First-principles data

According to PET-OMat-S (machine-learned potential), HgZnTe2 (P-4m2) has a cell volume of 132.2 Å³ and a number of formula units Z of 1.
According to rev-vdW-DF2, Al2PCl (P-6m2) has a cell volume of 234.5 Å³, a number of atoms in the cell of 8 and a volume per atom of 29.31 Å³.
At the r2SCAN level, ZnAuF3 (P-1) shows a cell volume of 1053 Å³ and a number of formula units Z of 16.
At the PBE level, Hf2NbZr3Zn6 (Cmm2) shows a cell volume (24 atoms) of 437.6 Å³ and a volume per atom of 18.24 Å³.
At the GFN1-xTB (tight binding) level, Ge3C (P-3m1) shows a cell volume of 153.0 Å³ and a number of formula units Z of 2.
At the vdW-DF-cx level, rock-salt LaTe shows a cell volume of 262.9 Å³, a number of atoms in the cell of 8 and a volume per atom of 32.86 Å³.
According to PET-OMat-S (machine-learned potential), ScLuAl2O6 (P-3m1) has a cell volume (10 atoms) of 110.2 Å³ and a volume per atom of 11.02 Å³.
At the HSE06 level, Ag2AsPO6 (C2/m) shows a cell volume of 490.1 Å³, a number of atoms in the cell of 40 and a volume per atom of 12.25 Å³.
At the PBEsol level, BiGaF6 (R-3) (remark: doubtful) shows a cell volume (hexagonal axes) of 367.0 Å³ and a number of atoms in the cell of 24.
According to PBEsol, Na2InScF6 (Fm-3m) has a cell volume (40 atoms) of 717.9 Å³.
According to r2SCAN, Tl2PBi (I-42d) has a cell volume (16 atoms) of 539.8 Å³.
At the PET-OMAD-S+D3(BJ) (machine-learned potential) level, CaYAgTe3 (Cmcm) shows a cell volume of 638.3 Å³ and a number of atoms in the cell of 24.
According to r2SCAN, Ca3AuGa2 (Cmmm) has a cell volume of 288.4 Å³ and a number of formula units Z of 2.
According to r²SCAN+rVV10, CsTl4Br5 (Immm) has a cell volume of 759.6 Å³ and a number of formula units Z of 2.
At the r2SCAN level, BeSiN2 (Pmc21) shows a cell volume of 66.40 Å³ and a number of formula units Z of 2.
According to r2SCAN, Hf2Ti2CN3 (Pmmm) has a cell volume (Z = 1) of 86.47 Å³ and a volume per atom of 10.81 Å³.